First-principles data

PET-MAD-S 1.6 (machine-learned potential) gives VWN (space group No. 129) an E_form of -0.42 eV/atom.

r2SCAN+rVV10 gives Ti2SeS3 (space group No. 8) an E_form of -1.46 eV/atom.

PET-MAD-S 1.6 (machine-learned potential) predicts that Pb2SnSe2Te (space group I4/mmm) has an E_form of -0.54 eV/atom.

HSE06 predicts that Pb5Ta4O15 (space group C2) has an E_form of -2.20 eV/atom.

PBE gives HfFe3B2 (space group No. 191) an E_form of -0.48 eV/atom.

r2SCAN+rVV10 predicts that BeGa2I4 (space group No. 4) has an E_form of -0.43 eV/atom.

PBE gives Sr2Pt (space group No. 58) an E_form of -0.65 eV/atom.

PBEsol gives SrNi4Ga (space group P-6m2) an E_form of -0.22 eV/atom.

r2SCAN+rVV10 gives AgInS2 (space group No. 166) an E_form of -0.55 eV/atom.

r2SCAN+rVV10 predicts that KSeS (space group No. 122) has an E_form of -0.80 eV/atom.

r2SCAN+rVV10 gives LaPo (space group No. 187) an E_form of -1.45 eV/atom.

PBE gives LiLa2VO6 (space group P21/c) an E_form of -2.92 eV/atom.

r2SCAN predicts that HfCrGe (space group I4/mmm) has an E_form of -0.52 eV/atom.

PBEsol predicts that LiIrAl2 (space group No. 225) has an E_form of -0.72 eV/atom.

r2SCAN gives ErCd2Ga2 (space group I4/mmm) an E_form of -0.36 eV/atom.

r2SCAN gives CsLaSe2 (space group No. 166) an E_form of -2.09 eV/atom.

r2SCAN+rVV10 gives KV2S4 (space group No. 10) an E_form of -1.24 eV/atom.

PBE gives CoScTaO5 (space group Cmc21) an E_form of -2.51 eV/atom.

PBEsol gives Co2ZrIn (space group Fm-3m) an E_form of -0.30 eV/atom.

When HgS (P3221) is measured, the formation enthalpy is -58.2 kJ/mol, or -0.302 eV/atom (298 K, red form). PBE gives HgS (space group No. 154) an E_form of -0.16 eV/atom.

r2SCAN predicts that TlGe3TeI5 (space group No. 156) has an E_form of -0.27 eV/atom.

PBEsol predicts that RbCu2Te2 (space group No. 139) has an E_form of -0.39 eV/atom.

HSE06+D3 predicts that Ca2PoI2 (space group No. 166) has an E_form of -1.74 eV/atom.

r2SCAN predicts that NbPtIn (space group P4/nmm) has an E_form of -0.34 eV/atom.

PBEsol predicts that WNbC (space group No. 160) has an E_form of -0.26 eV/atom.

r2SCAN+rVV10 predicts that SrCaInN (space group No. 129) has an E_form of -0.60 eV/atom.

rev-vdW-DF2 predicts that PbSbO2I (space group I4mm) has an E_form of -1.14 eV/atom.

r2SCAN predicts that BaIn2Pb2 (space group No. 12) has an E_form of -0.35 eV/atom.

r2SCAN predicts that TiAlSi (space group No. 63) has an E_form of -0.50 eV/atom.

PET-OMAD-S (machine-learned potential) gives Mo2AsN (space group No. 187) an E_form of -0.31 eV/atom.

r2SCAN gives YNi2Th2N5 (space group No. 71) an E_form of -1.20 eV/atom.

HSE06 gives LiV4O8 (space group P1) an E_form of -2.51 eV/atom.